Crystal & Space group & Case & Method & Remark & Result & experiment \\
\hline
Ag$_{2}$S$_{4}$TiZn & I$\bar{4}$, No. 82 & - & SevenNet-0 (machine-learned potential) & - & mean atomic volume 22.4 Å^3/atom & - \\
film of R$\bar{3}$m Sb$_{2}$Te$_{3}$(0001) on P4$_{2}$/nmc HgI$_{2}$(001) & - & - & r²SCAN+rVV10 & - & interface separation energy 0.192 J/m²; shortest interatomic distance across the interface 3.82 angstrom; interface dipole -0.0332 eV & - \\
Al$_{2}$Ir$_{2}$Y & P4/nmm, No. 129 & - & DFT-r2SCAN & - & wavelength at the reflectance minimum 540 nm; reflectance at the dip minimum 51 % & - \\
As$_{25}$Ga$_{27}$N$_{2}$ & R3m, No. 160 & - & DFT-r2SCAN & - & mean atomic volume 21.7 Å^3/atom & - \\
CaFeO3 & Pnma & - & r²SCAN+U & - & bulk modulus B$_{0}$ 172 GPa & - \\
CuPdPtSn & I$\bar{4}$m2, No. 119 & - & DFT-r2SCAN & - & bare conduction-electron plasma energy E$_{p}$ 6.79 eV; smallest principal value of unscreened ħω_p 5.77 eV; ħω of the lowest plasmon 14.64 eV; Q$_{LSP}$ (−ε′/ε″) at 633 nm 0.22; percentage of solar radiation absorbed by an opaque slab 36 %; daylight transmission at 10 nm thickness 35 % & - \\
Ba6Y2W3O18 & R-3m & at 600 K & DFT-r2SCAN & - & constant-volume heat capacity 2.63 MJ/(m³ K) & - \\
LiSi$_{2}$Y$_{2}$ & P4/mbm, No. 127 & at the lattice parameters of Y$_{2}$IrSi$_{2}$ & DFT-r2SCAN & doubtful & electronic density of states near the Fermi level (within about 0.2 eV) 0.454 states/eV per atom & - \\
Ca$_{6}$PdSb$_{2}$ & P$\bar{6}$2m, No. 189 & - & rMS-RPBEl & - & electronic density of states near the Fermi level (within about 0.4 eV) 0.564 states/eV per atom & - \\
BiNbTi$_{2}$Zr$_{4}$ & Amm2, No. 38 & - & vdW-DF & - & electronic density of states near the Fermi level (within about 0.2 eV) 1.129 states/eV per atom & - \\
As$_{2}$Sr$_{3}$ & Pnma, No. 62 & holes in the valence band & r²SCAN + SOC & The undoped crystal's own electrons and holes change the coefficient by 10 μV/K or more up to 10¹⁸ per cm³ at 900 K, and the second set's often at heavier doping and lower temperature too. Those values hang on the gap, and on giving electrons and holes the same relaxation time. r2SCAN usually makes a gap too narrow & thermoelectric power (TEP) at 900 K with doping of 1e+18 per cubic centimetre 676 μV K⁻¹; thermoelectric power (TEP) at 900 K with doping of 1e+19 per cubic centimetre 498 μV K⁻¹; thermoelectric power (TEP) at 900 K with doping of 1e+20 per cubic centimetre 305 μV K⁻¹; thermoelectric power (TEP) at 900 K with doping of 1e+21 per cubic centimetre 135 μV K⁻¹ & - \\
CaO$_{8}$Zn$_{7}$ & P3m1, No. 156 & biaxially strained by +2.25% in the (10$\bar{1}$0) plane & rigid-ion Morse (force field) & - & mean atomic volume 12.5 Å^3/atom & - \\
HgPb$_{3}$S$_{2}$Se$_{2}$ & R3m, No. 160 & - & DFT-PBEsol & - & mean atomic volume 32.9 Å^3/atom & - \\
K2CaSnSe4 & I-42m & - & r²SCAN+rVV10 shifted to the HSE06 gap & - & long-wavelength refractive index 2.28; ε$_{∞}$ 5.22; real part of the complex refractive index at 589 nm 2.44; long-wavelength birefringence 0.095; birefringence at a wavelength of 589 nm 0.112; V-number 9.2 & - \\
β-LiSn & - & - & DFT-r2SCAN & - & electrical resistivity along the a axis at 300 K 22 micro-ohm cm; resistivity parallel to c at 300 K 20 micro-ohm cm & LiSn (P2/m): resistivity 30.1 μΩ cm (323 K, electrical conductivity) \\
C$_{2}$O$_{6}$ScTl & C2/c, No. 15 & - & r²SCAN shifted to the HSE06 gap & - & principal refractive index at 589 nm (axis inclined 30° to c) 1.76; refractive index n$_{b}$ at 589 nm 1.89; refractive index at 589 nm in a direction 47° from the a axis 1.91 & - \\